Calculated properties

compound  space group  theory  result
In3Al4P7  R3m  PET-OMAD-S (machine-learned potential)  volume of the unit cell (hexagonal axes, Z = 3) 943.8 Å³
MgSr<sub>2</sub>NSb  P4/mmm  PET-OMAD-S (machine-learned potential)  cell volume V 117.5 Å³; number of formula units Z 1; volume per atom 23.50 Å³
Bi<sub>3</sub>AsTe<sub>6</sub>  R3m  rev-vdW-DF2  conventional cell volume (hexagonal axes, Z = 3) 992.1 Å³
GaScRb<sub>2</sub>Br<sub>6</sub>  R-3  vdW-DF3-opt1  unit cell volume (hexagonal axes) 984.9 Å³; number of atoms in the cell 30